AlPt6Y2 in #12 by r2SCAN → single-crystal elastic constant C46 -1.1 GPa
BiSr4NTe in #107, negative charge carriers (e⁻) by r²SCAN with spin–orbit coupling (remark: The undoped crystal's own electrons and holes change the coefficient by 10 μV/K or more up to 10¹⁸ per cm³ at 900 K, and the second set's often at heavier doping and lower temperature too. Those values hang on the gap, and on giving electrons and holes the same relaxation time. r2SCAN usually makes a gap too narrow. HSE06 gives these bands a gap of 0.94 eV) → S (600 K, doping 1e+18 cm⁻³) -460 μV/K, S (600 K, doping 1e+19 cm⁻³) -267 μV/K, S (600 K, doping 1e+20 cm⁻³) -106 μV/K
BaPtSi2 in Cmcm by r2SCAN → theoretical Eg (with SOC) 0.00 eV
V4Y3GdO16 in #21, at 300 K by r2SCAN → phononic part of the thermal conductivity for heat flow along the crystallographic a axis 7.9 W/m·K, κL along b 6.0 W/m·K, c-axis phonon thermal conductivity kph 6.0 W/m·K
Au11BaGe in #12 by r2SCAN → average Bader volume of Ba 23.7 Å^3, average Bader volume of Au 19.9 Å^3, average Bader volume of Ge 14.7 Å^3
AlNbZrC in #186 by r2SCAN → rigidity modulus 111 GPa, elastic modulus (E) 270 GPa, Poisson coefficient 0.22, volumetric mass density 5.86 g cm⁻³, incompressibility K 158 GPa, universal elastic anisotropy index 0.08
CaLiSb in #62 by r2SCAN → average phonon frequency of the Li atoms 313 cm^-1, average phonon frequency of the Ca atoms 152 cm^-1, average phonon frequency of the Sb atoms 99 cm^-1
KAlSn2F8 in P-1 by r2SCAN → density of states effective mass for electrons 2.2 m_e, effective conduction band density of states (300 K) 8.1e+19 per cm³, CB1–CB2 separation 0.40 eV, effective mass (holes) 1.9 m_e, mh* (DOS) 3.7 m_e, valence-band effective DOS at room temperature 1.8e+20 per cm³
barium nickel fluoride (BaNiF4) in #36 by PBEsol → εs 12
Al2Ti in #141 by SevenNet-l3i5 (machine-learned potential) → E_form -0.5 eV atom⁻¹
Sn2Pd2NbY in #31, negative charge carriers (e⁻) by HSE06 with spin–orbit coupling → S (300 K, doping 1e+18 cm⁻³) -508 μV/K, S (300 K, doping 1e+19 cm⁻³) -315 μV/K, S (300 K, doping 1e+20 cm⁻³) -148 μV/K, S (300 K, doping 1e+21 cm⁻³) -42 μV/K
InHgAsSe(11-20) slab in #160 by r²SCAN+rVV10 → surface ionization potential 5.4 eV